Compound	Space group	Theory	Unit-cell volume [Å³]	Number of atoms in the cell
cubic CO	P2_13	r²SCAN+rVV10	160.5	8